According to r2SCAN+rVV10, C7H14INaO6 (space group C2221, No. 20) has an electron band mass of 1.30 mₑ.
At the TASK level, Cl2NbS (space group C2, No. 5) (remark: doubtful) shows an electron band mass of 2.00 mₑ.
At the r2SCAN+rVV10 level, Al2As3Cs3 (space group P21/m, No. 11) shows an electron band mass of 0.52 mₑ.
At the r2SCAN+rVV10 level, GaI2K (space group Cm, No. 8) shows an electron band mass of 0.36 mₑ.
According to OFR2, CuAu-ordered copper gallium sulfide (space group P-4m2, No. 115) has an electron band mass of 0.14 mₑ. When CuGaS2 (I-42d) is measured, the electron mass is 0.13 m_e (phase-shift-difference).
At the DFT-r2SCAN level, CsLiZrS3 (space group Cmcm) shows an electron band mass of 0.60 mₑ.
At the DFT-r2SCAN level, CdOSeSr (space group P63mc, No. 186) shows an electron band mass of 0.23 mₑ.
At the DFT-r2SCAN level, Li3Nd2PmSe6 (space group C2/m, No. 12) shows an electron band mass of 0.44 mₑ.